Computed values

- PbF₂ (space group P4₁2₁2): r²SCAN cell volume V 211.7 Å³, number of formula units Z 4
- BaSc₂Rh₄ (space group P4/mmm): r²SCAN unit-cell volume (Z = 1) 144.7 Å³, volume per atom 20.67 Å³
- Sr2HfSe4 (space group Pbam): r2SCAN+rVV10 unit-cell volume 390.5 Å³, number of atoms in the cell 14, volume per atom 27.89 Å³
- Ag2RhHfO5 (space group P21): r²SCAN volume of the unit cell 924.5 Å³, number of formula units Z 8
- Pb₆CdS₇ (space group I4/mmm): PET-OMAD-S (machine-learned potential) unit-cell volume 700.6 Å³, number of formula units Z 2
- Ti2V2Co (space group I4/mmm): r²SCAN volume of the conventional unit cell (10 atoms) 139.1 Å³
- Pb₄(BO₃)₂(SO₄) (space group P2₁/c): revPBE unit-cell volume 1121 Å³, number of formula units Z 4, volume per atom 16.49 Å³
- Nb₂O₅ (space group P2₁/m): MACE-MPA-0+D3(BJ) (machine-learned potential) cell volume V 187.5 Å³, number of formula units Z 2